DFT-HSE06 run on LaCrF6 (Fm-3m), neutral Cr-on-La antisite, 32-atom cell finished: computed widest gap near the Fermi level = 3.725 eV, computed gap between filled and empty levels = 3.725 eV, net spin moment of the cell = 15 μB, largest spin moment on one atom = 2.717 μB
DFT-r2SCAN run on Mg2OS (Pmmn) finished: Frohlich mass (hole) = 1.7 m_e, Frohlich mass (electron) = 0.55 m_e
r2SCAN+U run on MnSc2O4 (Fd-3m) finished: shear modulus = 68 GPa, Young's modulus = 179 GPa
r2SCAN+rVV10 run on BaTe3(100) (P-421m)/AlP(110) (F-43m) finished: work of separation = 0.50 J/m², shortest distance across = 2.63 Å, interface dipole = -0.17 eV
DFT-r2SCAN run on Yb3B5O12 (Pmna) finished: mean Bader basin volume (Yb) = 11.7 Å³, mean Bader basin volume (B) = 1.2 Å³, mean Bader basin volume (O) = 11.8 Å³
DFT-r2SCAN run on TaV2Sn (P4/mmm) finished: mean Bader charge (Ta) = -0.05 e, mean Bader charge (V) = 0.41 e, mean Bader charge (Sn) = -0.77 e
DFT-r2SCAN run on Ta2SnO6 (C2/c), -1.5% biaxial strain in the (010) plane (remark: doubtful) finished: mean electron effective mass = 1.60 electron masses
r2SCAN with HSE06 band edges run on LaInS3 (Pnma), chromium substitutional on indium, in the growth that favours it most finished: formation energy with Fermi level at valence band top (charge +2) = -1.10 eV, formation energy with Fermi level at valence band top (charge +1) = -0.19 eV, formation energy with Fermi level at valence band top (charge 0) = 0.10 eV, formation energy with Fermi level at valence band top (charge -1) = 1.94 eV
DFT-r2SCAN run on ScTaC2 (R-3m) finished: mean interband ε2 from 800 to 2500 nm = 24
DFT-HSE06 run on orthorhombic In2W3O12 finished: net magnetic moment = 0.00 μB per atom
HSE06+D3 run on tetragonal CsPb2Br5 (I4/mcm) finished: isotropic shear modulus = 11.5 GPa, isotropic Young's modulus = 28.7 GPa, isotropic Poisson's ratio = 0.245, elastic constant C11 = 39.7 GPa, elastic constant C12 = 22.2 GPa, elastic constant C13 = 10.3 GPa
r2SCAN+SOC run on PdSnS3 (C2/m), p-type carriers (remark: The undoped crystal's own electrons and holes change the coefficient by 10 μV/K or more up to 10¹⁸ per cm³ at 900 K, and the second set's often at heavier doping and lower temperature too. Those values hang on the gap, and on giving electrons and holes the same relaxation time. r2SCAN usually makes a gap too narrow. HSE06 gives these bands a gap of 1.97 eV) finished: Seebeck coefficient at 300 K (doping 1e+18 per cm³) = 531 μV/K, Seebeck coefficient at 300 K (doping 1e+19 per cm³) = 334 μV/K, Seebeck coefficient at 300 K (doping 1e+20 per cm³) = 148 μV/K, Seebeck coefficient at 300 K (doping 1e+21 per cm³) = 41 μV/K
rSCAN run on AlB2-type TiB2 (P6/mmm), +2.4% biaxial strain in the (10-10) plane finished: density of states within about 0.2 eV of the Fermi level = 0.139 states/eV per atom, energy relative to the unstrained cell = 19.63 meV/atom, mean in-plane stress, positive in tension = 14.75 GPa
DFT-r2SCAN run on Ca3Ni4Cu2 (C2/m) finished: reflectance (450 nm) = 50 %, reflectance (550 nm) = 54 %, reflectance (633 nm) = 56 %, reflectance (650 nm) = 57 %
DFT-r2SCAN run on Ta4GaSi (P4/mcc) finished: quadrupole coupling size (Ga) = 28.2 MHz, highest NQR line (Ga) = 14.1 MHz, field gradient Vzz (Si) = 4.21 ×10²¹ V/m², field gradient's asymmetry (Si) = 0.00
DFT-PBEsol run on KTaO2 (R3m) finished: static dielectric constant = 10.9
DFT-r2SCAN run on rock-salt SrO (Fm-3m), at 600 K finished: frequency below which heat is carried (50%) = 59 cm-1, frequency below which heat is carried (90%) = 171 cm-1
DFT-PBEsol run on MgHfO3 (R32) (remark: doubtful) finished: hole mass (harmonic mean over directions) = 8.390 m_e
DFT-r2SCAN run on CaCu3O4 (Pm-3n) finished: energy above hull = 0.0 meV/atom, cohesive energy = 4.54 eV/atom, density = 5.74 g/cm³
r2SCAN+rVV10 run on BxSb1−xN (x = 0.929) (P21/m), chemically disordered alloy (remark: The cell didn't keep the structure that is given, since its atoms moved up to 1.6 Å from their sites, the atoms of one kind of site moved 0.34 Å together and it was strained by 21%, so its values are those of a distorted form) finished: volume = 11.1 Å³ per atom
r2SCAN+D3(BJ)-ATM+SOC run on ZrTa3Si4Te4 (I4mm), +1.2% biaxial strain in the (001) plane finished: density of states within about 0.4 eV of the Fermi level = 0.354 states/eV per atom, energy relative to the unstrained cell = 4.313 meV/atom, mean in-plane stress, positive in tension = 2.544 GPa
DFT-PBEsol run on BeZnS2 (P-4m2) finished: longitudinal speed of sound in a polycrystal = 6.580 km/s, transverse speed of sound in a polycrystal = 3.667 km/s, elastic Debye temperature = 476.5 K
DFT-r2SCAN run on Zr2TaCu6 (P6/mmm) finished: interband ε2 (3 eV) = 14, interband ε2 (5 eV) = 5.9
DFT-r2SCAN run on BaNiSi (Pnma) finished: mean Bader charge (Ba) = 1.23 e, mean Bader charge (Ni) = -0.70 e, mean Bader charge (Si) = -0.53 e
Stillinger-Weber (force field) run on ordered CdSe0.5Te0.5 (R3m) finished: lowest optical phonon at the zone centre (negative if imaginary) = 40.80 cm⁻¹
DFT-HSE06 run on Cs2Al2P2S (C2/m), +1% biaxial strain in the (001) plane finished: volume = 28.4 Å³ per atom
HSE06+SOC run on AlTaO4 (Pnc2), p-type carriers finished: Seebeck coefficient at 300 K (doping 1e+18 per cm³) = 630 μV/K, Seebeck coefficient at 300 K (doping 1e+19 per cm³) = 432 μV/K, Seebeck coefficient at 300 K (doping 1e+20 per cm³) = 239 μV/K, Seebeck coefficient at 300 K (doping 1e+21 per cm³) = 81 μV/K
DFT-r2SCAN run on CaPtSi (P213), neutral platinum monovacancy, Pt-rich finished: formation energy = 2.77 eV
r2SCAN with HSE06 band edges run on β-Y2Si2O7 (C2/m), oxygen monovacancy, site 2c at 0 0 0.5, in the growth that favours it most (remark: further charges may be stable) finished: formation energy with Fermi level at valence band top (charge +2) = -6.82 eV, formation energy with Fermi level at valence band top (charge 0) = 1.40 eV
SevenNet-l3i5 (machine-learned potential) run on MgHg3S3Se (R3m), neutral magnesium-on-mercury antisite (next to 3 S and 1 Se), 32-atom cell, from the pure elements finished: formation energy = -2.30 eV
SCAN+rVV10 run on Ga5N2PAs2 (Imm2) (remark: doubtful: it includes the strain energy of another functional's geometry) finished: formation energy = -0.27 eV per atom
DFT-HSE06 run on trigonal Te, lithium at an interstitial site finished: transition level below conduction band (+1/0) = 0.00 eV